Task: estimate the HISS result for In₂Ga₄O₉ (space group P3̄c1).
Answer: theoretical HISS band gap 4.78 eV and offset of the lowest direct gap above the band gap calculated with HISS 0.07 eV